GGA-PBE predicts that MgZnO2 (space group Pm, #6) has a unit cell volume of 118.7 Å³ and a number of formula units Z of 3.
PET-MAD-S 1.6 (machine-learned potential) predicts that ordered Zn2Se0.5S0.5Po (space group I-4, #82) has a unit-cell volume (16 atoms) of 413.3 Å³ and a volume per atom of 25.83 Å³.